Calculated properties

Task: estimate the r2SCAN+U result for LaMnSbO6 (P312).
Answer: largest atomic moment 2.63 μB, magnetisation 0.00 T and lead of parallel spins over the best other order -2 meV per magnetic atom